Computed values

Calculations on delta-H2Ti [Fm-3m] with DFT (r2SCAN) yield a unit-cell volume (12 atoms) of 85.56 Å³ and a volume per atom of 7.130 Å³. With DFT (PBEsol), we obtain for BaNi3Si [P4/nmm] a unit cell volume (10 atoms) of 165.0 Å³. With DFT (PBEsol), we obtain for AgCuO2 [P21/c] a conventional cell volume (8 atoms) of 91.37 Å³. Calculations on CaF6KZn [Imma] with DFT (r2SCAN) yield a volume of the unit cell (36 atoms) of 524.9 Å³. With DFT (PBE), we obtain for Fe3SbSn2 [P6/mmm] a cell volume of 109.5 Å³ and a number of atoms in the cell of 6. With DFT (r2SCAN), we obtain for GaIn5N6 [P-6m2] a volume of the conventional unit cell (Z = 1) of 171.7 Å³. Calculations on rocksalt TeZn with DFT (PBEsol) yield a volume of the conventional unit cell of 181.2 Å³, a number of formula units Z of 4 and a volume per atom of 22.65 Å³. With DFT (r2SCAN), we obtain for CrNaS4Ti [Cm] a unit cell volume (14 atoms) of 285.2 Å³ and a volume per atom of 20.37 Å³. With rVV10, we obtain for In2SeTe [Cm] a conventional cell volume (24 atoms) of 816.7 Å³. Calculations on Au2Tm [I4/mmm] with DFT (r2SCAN) yield a conventional cell volume (Z = 2) of 124.5 Å³. With PET-OMAD-S (machine-learned potential), we obtain for BrCa2N [R-3m] a cell volume V (hexagonal axes, Z = 3) of 237.3 Å³. With hybrid DFT (HSE06), we obtain for Ba2TlSbO6 [Fm-3m] a unit cell volume (40 atoms) of 592.8 Å³. With DFT (PBEsol), we obtain for HfN4VZr2 [C2] a unit cell volume of 352.6 Å³, a number of formula units Z of 4 and a volume per atom of 11.02 Å³. With MACE-MPA-0 (machine-learned potential), we obtain for MnPd6In [Cmcm] a volume of the conventional unit cell of 511.8 Å³, a number of formula units Z of 4 and a volume per atom of 15.99 Å³. With r2SCAN+rVV10, we obtain for C12H8Br2GeN2 [C2/c] a volume of the unit cell of 1165 Å³ and a number of formula units Z of 4. With DFT (r2SCAN), we obtain for WO3 [P31m] a cell volume V of 181.7 Å³ and a number of atoms in the cell of 12. With SevenNet-l3i5 (machine-learned potential), we obtain for Mg2S3SeZn2 [P3m1] a volume of the unit cell of 180.5 Å³ and a number of atoms in the cell of 8. With DFT (LDA), we obtain for Fe2P-type Pt2Ge [P-62m] a conventional cell volume of 135.3 Å³ and a number of formula units Z of 3. With SCAN, we obtain for At2Cl2Cs2Sn [I4/mmm] a conventional cell volume of 610.4 Å³, a number of formula units Z of 2 and a volume per atom of 43.60 Å³. With MACE-MPA-0 (machine-learned potential), we obtain for Hf2AlB6 [P6/mmm] a unit cell volume (Z = 1) of 85.51 Å³. Calculations on GaHI [Immm] with DFT (r2SCAN) yield a cell volume V of 381.9 Å³, a number of atoms in the cell of 12 and a volume per atom of 31.82 Å³. Calculations on NiSi2V [P21] with DFT (r2SCAN) yield a unit cell volume (8 atoms) of 97.12 Å³. With DFT (r2SCAN), we obtain for GeTi3 [Pm-3n] a cell volume V (8 atoms) of 127.8 Å³. Calculations on BiGe2La6Te3 [C2/m] with r2SCAN+rVV10 yield a unit-cell volume of 802.1 Å³ and a number of atoms in the cell of 24. Calculations on YbAu2 [Fd-3m] with PET-OMat-S (machine-learned potential) yield a unit cell volume of 495.6 Å³ and a number of formula units Z of 8. Calculations on AsV9 [R-3m] with DFT (PBEsol) yield a volume of the unit cell (hexagonal axes) of 387.9 Å³ and a number of atoms in the cell of 30. With hybrid DFT (HSE06), we obtain for B2 RuZr [Pm-3m] a unit cell volume of 34.27 Å³ and a number of formula units Z of 1. Calculations on HfInIr2 [Fm-3m] with TM yield a cell volume V of 268.5 Å³, a number of atoms in the cell of 16 and a volume per atom of 16.78 Å³. Calculations on GeHfTe3 [Pnma] with r2SCAN+rVV10 yield a cell volume V (20 atoms) of 632.8 Å³. Calculations on PdZn5 [P-62m] with DFT (LDA) yield a unit cell volume (6 atoms) of 79.80 Å³. Calculations on Nb2GaC MAX phase [P63/mmc] with DFT (r2SCAN) yield a conventional cell volume (8 atoms) of 115.6 Å³. With PET-OMat-S (machine-learned potential), we obtain for Ge3SiC2 [Cm] a volume of the conventional unit cell (12 atoms) of 180.9 Å³.